Formula & Space group & System & Theory & Remark & Result \\
\hline
La$_2$(CN$_2$)NCl & #65 & negative charge carriers (e⁻) & HSE06+SOC & - & S at carrier concentration 1e+18 cm⁻³ and T = 300 K -475 uV/K; S at carrier concentration 1e+19 cm⁻³ and T = 300 K -280 uV/K; S at carrier concentration 1e+20 cm⁻³ and T = 300 K -115 uV/K; S at carrier concentration 1e+21 cm⁻³ and T = 300 K -52 uV/K \\
Bi6Ti3TeO18 & P1 & electrons & r²SCAN+SOC & - & S at carrier concentration 1e+18 cm⁻³ and T = 300 K -560 uV/K; S at carrier concentration 1e+19 cm⁻³ and T = 300 K -362 uV/K; S at carrier concentration 1e+20 cm⁻³ and T = 300 K -173 uV/K; S at carrier concentration 1e+21 cm⁻³ and T = 300 K -44 uV/K \\
γ-tin(II) fluoride & #92 & positive charge carriers (holes) & r²SCAN+SOC & - & S at carrier concentration 1e+18 cm⁻³ and T = 300 K 545 uV/K; S at carrier concentration 1e+19 cm⁻³ and T = 300 K 348 uV/K; S at carrier concentration 1e+20 cm⁻³ and T = 300 K 164 uV/K; S at carrier concentration 1e+21 cm⁻³ and T = 300 K 50 uV/K \\
strontium trisulfide & #41 & negative charge carriers (e⁻) & HSE06+SOC & - & S at carrier concentration 1e+18 cm⁻³ and T = 300 K -554 uV/K; S at carrier concentration 1e+19 cm⁻³ and T = 300 K -360 uV/K; S at carrier concentration 1e+20 cm⁻³ and T = 300 K -189 uV/K; S at carrier concentration 1e+21 cm⁻³ and T = 300 K -64 uV/K \\
Sr(BrO$_3$)$_2$·H$_2$O & #15 & negative charge carriers (e⁻) & r²SCAN+SOC & - & S at carrier concentration 1e+18 cm⁻³ and T = 300 K -638 uV/K; S at carrier concentration 1e+19 cm⁻³ and T = 300 K -440 uV/K; S at carrier concentration 1e+20 cm⁻³ and T = 300 K -245 uV/K; S at carrier concentration 1e+21 cm⁻³ and T = 300 K -74 uV/K \\
TiGeTe$_4$ & #36 & positive charge carriers (holes) & r²SCAN+SOC & The undoped crystal's own electrons and holes change the coefficient by 10 μV/K or more up to 10¹⁸ per cm³ at 300 K, up to 10¹⁹ at 600 K and up to 10²⁰ at 900 K, and the second set's often at heavier doping and lower temperature too. Those values hang on the gap, and on giving electrons and holes the same relaxation time. r2SCAN usually makes a gap too narrow & S at carrier concentration 1e+18 cm⁻³ and T = 300 K 388 uV/K; S at carrier concentration 1e+19 cm⁻³ and T = 300 K 225 uV/K; S at carrier concentration 1e+20 cm⁻³ and T = 300 K 106 uV/K; S at carrier concentration 1e+21 cm⁻³ and T = 300 K 39 uV/K \\
BaPbSi$_2$O$_6$ & #63 & positive charge carriers (holes) & r²SCAN+SOC & - & S at carrier concentration 1e+18 cm⁻³ and T = 300 K 723 uV/K; S at carrier concentration 1e+19 cm⁻³ and T = 300 K 525 uV/K; S at carrier concentration 1e+20 cm⁻³ and T = 300 K 327 uV/K; S at carrier concentration 1e+21 cm⁻³ and T = 300 K 138 uV/K \\
ordered Sn$_{0.8}$Ge$_{0.2}$Se & #79 & negative charge carriers (e⁻) & r²SCAN+SOC & The undoped crystal's own electrons and holes change the coefficient by 10 μV/K or more up to 10¹⁹ per cm³ at 600 K and up to 10²⁰ at 900 K, and the second set's often at heavier doping and lower temperature too. Those values hang on the gap, and on giving electrons and holes the same relaxation time. r2SCAN usually makes a gap too narrow. HSE06 gives these bands a gap of 0.34 eV & S at carrier concentration 1e+18 cm⁻³ and T = 300 K -431 uV/K; S at carrier concentration 1e+19 cm⁻³ and T = 300 K -241 uV/K; S at carrier concentration 1e+20 cm⁻³ and T = 300 K -76 uV/K; S at carrier concentration 1e+21 cm⁻³ and T = 300 K -26 uV/K \\
YMgScS$_4$ & #74 & negative charge carriers (e⁻) & r²SCAN+SOC & - & S at carrier concentration 1e+18 cm⁻³ and T = 300 K -420 uV/K; S at carrier concentration 1e+19 cm⁻³ and T = 300 K -229 uV/K; S at carrier concentration 1e+20 cm⁻³ and T = 300 K -84 uV/K; S at carrier concentration 1e+21 cm⁻³ and T = 300 K -49 uV/K \\
HoPdBi & F-43m & electrons & r²SCAN+SOC & The undoped crystal's own electrons and holes change the coefficient by 10 μV/K or more up to 10¹⁹ per cm³ at 300 K, up to 10²⁰ at 600 K and up to 10²⁰ at 900 K, and the second set's often at heavier doping and lower temperature too. Those values hang on the gap, and on giving electrons and holes the same relaxation time. In the DFT code and without spin-orbit coupling, HSE06 gives these bands a gap of 0.15 eV & S at carrier concentration 1e+18 cm⁻³ and T = 300 K -61 uV/K; S at carrier concentration 1e+19 cm⁻³ and T = 300 K -202 uV/K; S at carrier concentration 1e+20 cm⁻³ and T = 300 K -194 uV/K; S at carrier concentration 1e+21 cm⁻³ and T = 300 K -54 uV/K \\
strontium nickelate & #186 & positive charge carriers (holes) & r²SCAN+U+SOC & - & S at carrier concentration 1e+18 cm⁻³ and T = 300 K 578 uV/K; S at carrier concentration 1e+19 cm⁻³ and T = 300 K 380 uV/K; S at carrier concentration 1e+20 cm⁻³ and T = 300 K 192 uV/K; S at carrier concentration 1e+21 cm⁻³ and T = 300 K 50 uV/K \\
Bi$_3$O$_4$Cl & #15 & negative charge carriers (e⁻) & r²SCAN+SOC & - & S at carrier concentration 1e+18 cm⁻³ and T = 300 K -437 uV/K; S at carrier concentration 1e+19 cm⁻³ and T = 300 K -250 uV/K; S at carrier concentration 1e+20 cm⁻³ and T = 300 K -106 uV/K \\
antimony(III) phosphate & #11 & negative charge carriers (e⁻) & r²SCAN+SOC & - & S at carrier concentration 1e+18 cm⁻³ and T = 300 K -662 uV/K; S at carrier concentration 1e+19 cm⁻³ and T = 300 K -464 uV/K; S at carrier concentration 1e+20 cm⁻³ and T = 300 K -272 uV/K; S at carrier concentration 1e+21 cm⁻³ and T = 300 K -120 uV/K \\
vanadia & #12 & positive charge carriers (holes) & HSE06+SOC & - & S at carrier concentration 1e+18 cm⁻³ and T = 300 K 737 uV/K; S at carrier concentration 1e+19 cm⁻³ and T = 300 K 539 uV/K; S at carrier concentration 1e+20 cm⁻³ and T = 300 K 343 uV/K; S at carrier concentration 1e+21 cm⁻³ and T = 300 K 159 uV/K \\
CoAuS$_2$ & #166 & positive charge carriers (holes) & HSE06+SOC & - & S at carrier concentration 1e+18 cm⁻³ and T = 300 K 422 uV/K; S at carrier concentration 1e+19 cm⁻³ and T = 300 K 231 uV/K; S at carrier concentration 1e+20 cm⁻³ and T = 300 K 90 uV/K; S at carrier concentration 1e+21 cm⁻³ and T = 300 K 36 uV/K \\
cubic lithium cesium molybdate & - & positive charge carriers (holes) & HSE06+SOC & - & S at carrier concentration 1e+18 cm⁻³ and T = 300 K 808 uV/K; S at carrier concentration 1e+19 cm⁻³ and T = 300 K 610 uV/K; S at carrier concentration 1e+20 cm⁻³ and T = 300 K 411 uV/K; S at carrier concentration 1e+21 cm⁻³ and T = 300 K 213 uV/K \\